Simulation summary

BaLa2O2 (I4/mmm, no. 139) | r2SCAN | volume of the conventional unit cell (Z = 2) 348.9 Å³ | volume per atom 34.89 Å³
Mn6Ga2SnSi3 (Cmmm, no. 65) | MACE-MPA-0 (machine-learned potential) | volume of the conventional unit cell 315.0 Å³ | number of formula units Z 2
CsPbIBr2 (P4/mmm, no. 123) | r2SCAN | volume of the conventional unit cell (Z = 1) 225.1 Å³
Ba4PdHg3 (Im-3m) | r²SCAN+rVV10 | volume of the conventional unit cell 531.0 Å³ | number of atoms in the cell 16 | volume per atom 33.19 Å³
Fe2CoPtN (P4/mmm, no. 123) | r2SCAN | volume of the conventional unit cell 56.35 Å³ | number of atoms in the cell 5
BaWP3 (C2/m, no. 12) | r2SCAN | volume of the conventional unit cell 513.2 Å³ | number of atoms in the cell 20 | volume per atom 25.66 Å³
Cd4TeSSe2 (Pm, no. 6) | PBEsol | volume of the conventional unit cell 230.0 Å³ | number of formula units Z 1
BaSrPb2Zn2N4 (Amm2, no. 38) | PBEsol | volume of the conventional unit cell 384.6 Å³ | number of formula units Z 2 | volume per atom 19.23 Å³
delafossite YCuO2 (R-3m) | MACE-MPA-0+D3(BJ) (machine-learned potential) | volume of the conventional unit cell (hexagonal axes, Z = 3) 187.1 Å³
MgZn5Se4Te2 (P31m, no. 157) | r2SCAN | volume of the conventional unit cell 303.1 Å³ | number of formula units Z 1
TiV3C2As2 (Cm, no. 8) | PET-OMat-S (machine-learned potential) | volume of the conventional unit cell (Z = 2) 196.3 Å³ | volume per atom 12.27 Å³
BeO (Pm-3n) | r²SCAN+rVV10 | volume of the conventional unit cell (12 atoms) 100.1 Å³
BaWO4 (I4_1/amd, no. 141) | r2SCAN | volume of the conventional unit cell (24 atoms) 463.9 Å³
Pb4PtTi3O12 (R3c, no. 161) | r2SCAN | volume of the conventional unit cell (hexagonal axes) 1495 Å³ | number of formula units Z 6
TcRu (Pmma, no. 51) | r2SCAN | volume of the conventional unit cell (4 atoms) 55.28 Å³ | volume per atom 13.82 Å³
BaAuZn (P-6m2, no. 187) | r2SCAN | volume of the conventional unit cell (Z = 1) 83.79 Å³
CrI2 (R-3) | r²SCAN+rVV10 | volume of the conventional unit cell (hexagonal axes, 27 atoms) 861.6 Å³
K2CeAcTe4 (P2/m, no. 10) | r²SCAN+rVV10 | volume of the conventional unit cell 314.0 Å³ | number of formula units Z 1
NiAuAg2 (R3m) | r2SCAN | volume of the conventional unit cell (hexagonal axes, 12 atoms) 190.1 Å³
Li2O (P4_2/mnm, no. 136) | PBEsol | volume of the conventional unit cell 56.36 Å³ | number of atoms in the cell 6 | volume per atom 9.394 Å³
Sc4Au2O (I4/mmm, no. 139) | r2SCAN | volume of the conventional unit cell (14 atoms) 259.0 Å³
stannite-type Cu2ZnGeS4 | rev-vdW-DF2 | volume of the conventional unit cell 301.9 Å³ | number of atoms in the cell 16
Mg8Se2S5Cl2 (Immm, no. 71) | r²SCAN+rVV10 | volume of the conventional unit cell 645.3 Å³ | number of atoms in the cell 34
BaRhGeSi2 (I4mm, no. 107) | LDA+SOC | volume of the conventional unit cell (Z = 2) 191.4 Å³
Rb2HOBr (P21/m) | LDA | volume of the conventional unit cell (10 atoms) 235.9 Å³
Pb4Se2TeS (Cm, no. 8) | PBEsol | volume of the conventional unit cell 461.7 Å³ | number of formula units Z 2 | volume per atom 28.86 Å³
RbFeCoAs2 (I-4m2, no. 119) | r2SCAN | volume of the conventional unit cell 220.6 Å³ | number of formula units Z 2
Pb2FeNbO6 (R3, no. 146) | r²SCAN+U | volume of the conventional unit cell (hexagonal axes, Z = 3) 391.2 Å³
CoPt2Ni9 (P-3m1, no. 164) | r2SCAN | volume of the conventional unit cell (Z = 1) 138.7 Å³ | volume per atom 11.55 Å³
Mg2Cd3Se5 (I-4m2, no. 119) | r2SCAN | volume of the conventional unit cell 555.6 Å³ | number of atoms in the cell 20 | volume per atom 27.78 Å³
Ag8SiS6 (Pna2_1, no. 33) | vdW-DF3-opt2 (remark: it relaxed far from the starting structure) | volume of the conventional unit cell (60 atoms) 1168 Å³
La8As3PSe4 (C2, no. 5) | PBEsol | volume of the conventional unit cell 886.1 Å³ | number of atoms in the cell 32 | volume per atom 27.69 Å³